Calculated properties

We ran PBEsol+DMFT on an atomically thin sheet of monoclinic HfTi2VSe8 (P2/m) (1 layer) and found that its γ is 72.71 mJ/(mol K²).
We ran r2SCAN on tetragonal TiRhPtAu (I-4m2) and found that its energy above the ground-state hull is 58 meV/atom, its E_coh is 5.45 eV/atom, its Fermi-level density of states is 0.49 per eV per atom, its γ_bare is 4.60 mJ/(mol K²), its mass density is 14.77 g cm⁻³ and its DFT+SOC formation energy is -0.652 eV/atom.
When tetragonal YSc9Zr2 (P4/mmm) is calculated with r2SCAN, the energy above the ground-state hull is 81 meV/atom, the E_coh is 4.24 eV/atom, the Fermi-level density of states is 0.85 per eV per atom, the γ_bare is 24.0 mJ/(mol K²) and the mass density is 3.68 g cm⁻³.
When tetragonal Mn2PdAu9 (P4/mmm) is calculated with r2SCAN, the energy above the ground-state hull is 35 meV/atom, the E_coh is 3.61 eV/atom, the Fermi-level density of states is 0.33 per eV per atom, the γ_bare is 9.4 mJ/(mol K²), the mass density is 16.2 g cm⁻³ and the DFT+SOC formation energy is -0.177 eV/atom.
When monoclinic MnAuTe4 (P2/m) is calculated with r2SCAN+rVV10, the energy above the ground-state hull is 13 meV/atom, the E_coh is 3.11 eV/atom, the Fermi-level density of states is 0.30 per eV per atom, the γ_bare is 4.26 mJ/(mol K²), the mass density is 7.62 g cm⁻³ and the DFT+SOC formation energy is -0.227 eV/atom.
We ran r2SCAN on Sr2BiIn3O8 (R3m) and found that its heat capacity at constant volume (50 K) is 63 J/(mol K), its heat capacity at constant volume (100 K) is 141 J/(mol K), its heat capacity at constant volume (200 K) is 245 J/(mol K), its heat capacity at constant volume (298 K) is 293 J/(mol K), its heat capacity at constant volume (600 K) is 333 J/(mol K) and its heat capacity at constant volume (1000 K) is 343 J/(mol K).
When monoclinic K3AcBi2S6 (C2/m) is calculated with r2SCAN+rVV10, the lattice vibrational entropy at 50 K is 64 J/(mol K), the lattice vibrational entropy at 100 K is 174 J/(mol K), the lattice vibrational entropy at 200 K is 342 J/(mol K), the lattice vibrational entropy at 298 K is 452 J/(mol K), the lattice vibrational entropy at 600 K is 656 J/(mol K) and the lattice vibrational entropy at 1000 K is 809 J/(mol K).
When non-crystalline 65.4SnO2–23.5Ga2O3–11.1ZnO (mol%) is calculated with r2SCAN+rVV10 (remark: a learned potential made the glass), the S_vib at T = 300 K is 2.35 k_B per atom and the zero-point vibrational energy is 69.0 meV/atom.
When orthorhombic Sc2CdN (Pmmn) is calculated with r2SCAN, quasi-harmonic to first order, at constant pressure, with the electrons' part, if any, the constant-pressure heat capacity C_p at 300 K computed with the r2SCAN functional is 88.4 J/(mol K).
When orthorhombic VMoP2 (Pmm2) (1 + 1 superlattice) is calculated with PBEsol+DMFT, the γ is 6.236 mJ/(mol K²).
We ran r2SCAN on MgPd2Au6 (P42/mnm) and found that its energy above the ground-state hull is 4 meV/atom, its E_coh is 3.66 eV/atom, its Fermi-level density of states is 0.26 per eV per atom, its γ_bare is 5.49 mJ/(mol K²), its mass density is 15.66 g cm⁻³ and its DFT+SOC formation energy is -0.285 eV/atom.
When La2Pd3AgAl4 (P-4m2) is calculated with r2SCAN, the energy above the ground-state hull is 40 meV/atom, the E_coh is 4.50 eV/atom, the Fermi-level density of states is 0.70 per eV per atom, the γ_bare is 16.6 mJ/(mol K²) and the mass density is 6.71 g cm⁻³.
When rhombohedral LiSr3PtO6 (R-3c) is calculated with r2SCAN, the energy above the ground-state hull is 0.0 meV/atom, the E_coh is 4.95 eV/atom, the Fermi-level density of states is 0.50 per eV per atom, the γ_bare is 13.0 mJ/(mol K²), the mass density is 6.24 g cm⁻³ and the DFT+SOC formation energy is -2.269 eV/atom.
We ran r2SCAN+rVV10 on monoclinic PuIBr (C2/m) and found that its energy above the ground-state hull is 37 meV/atom, its E_coh is 3.78 eV/atom, its Fermi-level density of states is 0.61 per eV per atom, its γ_bare is 4.29 mJ/(mol K²), its mass density is 7.20 g cm⁻³ and its DFT+SOC formation energy is -1.501 eV/atom.
We ran r2SCAN on tetragonal SrAgAu2Ga (I-4m2) and found that its energy above the ground-state hull is 69 meV/atom, its E_coh is 3.36 eV/atom, its Fermi-level density of states is 0.32 per eV per atom, its γ_bare is 3.75 mJ/(mol K²), its mass density is 9.79 g cm⁻³ and its DFT+SOC formation energy is -0.495 eV/atom.
We ran r2SCAN on orthorhombic Sc6Ag5 (Immm) and found that its energy above the ground-state hull is 85 meV/atom, its E_coh is 3.66 eV/atom, its Fermi-level density of states is 0.76 per eV per atom, its γ_bare is 19.6 mJ/(mol K²) and its mass density is 5.81 g cm⁻³.
When monoclinic IrCuZn3 (C2/m) is calculated with r2SCAN, the energy above the ground-state hull is 69 meV/atom, the E_coh is 3.26 eV/atom, the Fermi-level density of states is 0.22 per eV per atom, the γ_bare is 2.65 mJ/(mol K²), the mass density is 11.28 g cm⁻³ and the DFT+SOC formation energy is -0.163 eV/atom.
When monoclinic HfTi4Ir (C2/m) is calculated with r2SCAN, the energy above the ground-state hull is 19 meV/atom, the E_coh is 5.78 eV/atom, the Fermi-level density of states is 0.81 per eV per atom, the γ_bare is 11.46 mJ/(mol K²), the mass density is 9.09 g cm⁻³ and the DFT+SOC formation energy is -0.413 eV/atom.
We ran PBEsol+DMFT on tetragonal YCoAl5 (P4/mmm) (+3% uniaxial strain along [100]) and found that its γ is 4.879 mJ/(mol K²).
When CuAl in which Pt and Bi respectively replace 4 of 10 Cu and 1 of 10 Al atoms is calculated with r2SCAN (remark: it fails the test of stability), the relative formation volume is -1.76 %, the formation energy is -0.515 eV/atom and the signed distance to the convex hull of competing phases (negative if stable) is 0.13 eV/atom.
When Ni2RhSb (P4/mmm) is calculated with r2SCAN, the energy above the ground-state hull is 91 meV/atom, the E_coh is 4.49 eV/atom, the Fermi-level density of states is 0.52 per eV per atom, the γ_bare is 4.88 mJ/(mol K²), the mass density is 10.53 g cm⁻³ and the DFT+SOC formation energy is -0.166 eV/atom.
When amorphous Hf58La23Ta19 oxide is calculated with r2SCAN+rVV10 (remark: a learned potential made the glass), the S_vib at T = 300 K is 2.59 k_B per atom and the zero-point vibrational energy is 65.1 meV/atom.
We ran r2SCAN on orthorhombic SrP8N14 (Cmcm) and found that its heat capacity at constant volume (50 K) is 28 J/(mol K), its heat capacity at constant volume (100 K) is 87 J/(mol K), its heat capacity at constant volume (200 K) is 214 J/(mol K), its heat capacity at constant volume (298 K) is 310 J/(mol K), its heat capacity at constant volume (600 K) is 465 J/(mol K) and its heat capacity at constant volume (1000 K) is 529 J/(mol K).
When monoclinic VNi2Te3 (P21/m) is calculated with PBEsol+DMFT, the γ is 10.236 mJ/(mol K²).